First-principles data

hybrid DFT (HSE06) run on ZrMnO₃ (R3c), +0.75% isotropic strain within the (0001) plane finished: magnetic moment per atom = 0.00 μB per atom
DFT (r2SCAN) run on AuFeMn₂N (P4/mmm) finished: elastic modulus c11 = 278 GPa, elastic modulus c12 = 86.1 GPa, elastic modulus c13 = 109 GPa, elastic modulus c33 = 332 GPa, elastic modulus c44 = 53.5 GPa, elastic modulus c66 = 87.8 GPa